Computed values

CaNi2P2 (I4/mmm, No. 139), pair: Ni P; a learned potential; lowest antisite-pair formation energy from a machine-learning interatomic potential: 3.11 eV; E(lowest other small-cell ordering) − E(this ordering) by MLIP: 270 meV/atom